Simulation summary

Crystal	Space group	Functional	Result
CaYAsS	R3m	PET-OMat-S (machine-learned potential)	unit-cell volume (hexagonal axes, 12 atoms) 293.0 Å³; volume per atom 24.41 Å³
rhombohedral perovskite LaCuO3	-	r2SCAN+U	unit-cell volume (hexagonal axes) 346.2 Å³; number of formula units Z 6
NaPt3Pb2	P63/mmc	r2SCAN+rVV10	unit-cell volume (12 atoms) 261.7 Å³
Li2MgZnAs2	P-4m2	SCAN	unit-cell volume 109.3 Å³; number of formula units Z 1
La2CrO2Br4	P-1	r2SCAN+U	unit-cell volume (18 atoms) 491.4 Å³
CaY2InS	P4/mmm	SevenNet-0 (machine-learned potential)	unit-cell volume 142.9 Å³; number of formula units Z 1
CoTi2Se4	C2/m	SevenNet-0 (machine-learned potential)	unit-cell volume (Z = 2) 258.0 Å³
Ni6Zn2C	Fm-3m	LDA	unit-cell volume 363.8 Å³; number of atoms in the cell 36
Y5N	R-3m	PBEsol	unit-cell volume (hexagonal axes) 460.2 Å³; number of atoms in the cell 18
NaSbO2	C2/c	r2SCAN	unit-cell volume (Z = 4) 244.7 Å³
Ce2Co15Ga2	R-3m	r2SCAN	unit-cell volume (hexagonal axes) 742.7 Å³; number of atoms in the cell 57; volume per atom 13.03 Å³
BAsO4	F-43m	MACE-MPA-0 (machine-learned potential)	unit-cell volume (Z = 4) 382.2 Å³
B2 RhAl	Pm-3m	PET-OMat (a learned potential that was trained on PBE), at its own relaxed structure and not DFT's	unit-cell volume 27.00 Å³; number of formula units Z 1
GeF2	P212121	r2SCAN+rVV10	unit-cell volume 183.0 Å³; number of formula units Z 4
BiTaS2Se2	Cm	PBE+D3(BJ)	unit-cell volume 288.1 Å³; number of atoms in the cell 12; volume per atom 24.01 Å³
Hf2Zr4Ni3Ru3	I4/mmm	SevenNet-l3i5 (machine-learned potential)	unit-cell volume 410.3 Å³; number of atoms in the cell 24; volume per atom 17.09 Å³
Co4Ni3	Cm	PET-OMat-S (machine-learned potential)	unit-cell volume 151.2 Å³; number of atoms in the cell 14
L10 NiPd	P4/mmm	LDA	unit-cell volume 24.50 Å³; number of atoms in the cell 2; volume per atom 12.25 Å³
BClBrI	P21/m	r2SCAN+D3(BJ)	unit-cell volume 262.3 Å³; number of formula units Z 2; volume per atom 32.79 Å³
Ru3Rh3Co2	R-3m	SevenNet-l3i5 (machine-learned potential)	unit-cell volume (hexagonal axes) 324.4 Å³; number of formula units Z 3
wurtzite BeO	P63mc	BEEF-vdW	unit-cell volume (4 atoms) 28.44 Å³
Sr2CaMoO6	Fm-3m	PBE	unit-cell volume (Z = 4) 573.8 Å³
LiCa3TaN4	P-1	PBE	unit-cell volume 279.5 Å³; number of atoms in the cell 18; volume per atom 15.53 Å³
NiAg3	Pmm2	EAM (force field)	unit-cell volume (4 atoms) 63.68 Å³
RuPd3	Pm-3m	OFR2	unit-cell volume 57.11 Å³; number of formula units Z 1; volume per atom 14.28 Å³
ordered Sc0.25Al0.75N	Amm2	PBEsol	unit-cell volume (16 atoms) 188.6 Å³
Ni2CuIn3	P-3m1	PET-OMat-S (machine-learned potential)	unit-cell volume (Z = 1) 96.02 Å³
L12 AlCu3	-	PBE+D3	unit-cell volume 47.98 Å³; number of atoms in the cell 4
K2PdF6	Fm-3m	PBEsol	unit-cell volume 560.1 Å³; number of formula units Z 4
Li2LaBiSe4	P2/m	r2SCAN	unit-cell volume 200.6 Å³; number of atoms in the cell 8; volume per atom 25.08 Å³
In5GaAl2N4P4	Pm	r2SCAN	unit-cell volume 294.3 Å³; number of formula units Z 1; volume per atom 18.39 Å³
ZrNb3N4	I4/mmm	PBEsol	unit-cell volume (Z = 2) 172.9 Å³